NbCuIn [I4mm] / DFT-r2SCAN / E$_{hull}$: 66 meV atom⁻¹ / cohesive energy per atom: 4.25 eV atom⁻¹ / D(E$_F$): 0.35 per eV per atom / bare linear specific-heat coefficient γ$_b$: 2.49 mJ/(mol K²) / density ρ: 8.95 g/cm³
Sc$_3$GaCN [P-3m1, No. 164] / DFT-r2SCAN / E$_{hull}$: 115 meV atom⁻¹ / cohesive energy per atom: 5.63 eV atom⁻¹ / D(E$_F$): 0.44 per eV per atom / bare linear specific-heat coefficient γ$_b$: 6.18 mJ/(mol K²) / density ρ: 4.24 g/cm³
V$_3$W$_6$Cr$_2$, (110) film, film thickness ~8 Å, plane indexed on the ordered lattice / PBEsol+DMFT / Sommerfeld coefficient γ: 32.88 mJ/(mol K²)
K$_4$NaNi$_3$F$_{12}$ [Im-3m, No. 229] / r2SCAN+U / E$_{hull}$: 19 meV atom⁻¹ / D(E$_F$): 0.22 per eV per atom / bare linear specific-heat coefficient γ$_b$: 10.6 mJ/(mol K²) / density ρ: 3.68 g/cm³
CuGeO$_3$ [P2$_1$/c, No. 14] / DFT-r2SCAN / heat capacity C$_v$ at 50 K: 11.0 J/(mol K) / heat capacity C$_v$ at 100 K: 34.5 J/(mol K) / heat capacity C$_v$ at 200 K: 70.5 J/(mol K) / heat capacity C$_v$ at 298 K: 91.5 J/(mol K) / heat capacity C$_v$ at 600 K: 114.0 J/(mol K) / heat capacity C$_v$ at 1000 K: 120.5 J/(mol K)
Ni3Co [P63/mmc], +2.4% biaxial strain in the (0001) plane, other dimensions held / PBEsol+DMFT / Sommerfeld coefficient γ: 105.48 mJ/(mol K²)
Hf$_2$W$_3$Si$_4$ [P2$_1$/c, No. 14] / DFT-r2SCAN / E$_{hull}$: 37 meV atom⁻¹ / cohesive energy per atom: 6.65 eV atom⁻¹ / D(E$_F$): 0.51 per eV per atom / bare linear specific-heat coefficient γ$_b$: 10.80 mJ/(mol K²) / density ρ: 12.25 g/cm³ / formation energy E$_f$ calculated with spin–orbit coupling (SOC): -0.489 eV atom⁻¹
Ba$_4$CaMg$_5$ [P4/mmm, No. 123] / DFT-r2SCAN / E$_{hull}$: 32 meV atom⁻¹ / cohesive energy per atom: 1.93 eV atom⁻¹ / D(E$_F$): 0.78 per eV per atom / bare linear specific-heat coefficient γ$_b$: 18.3 mJ/(mol K²) / density ρ: 2.97 g/cm³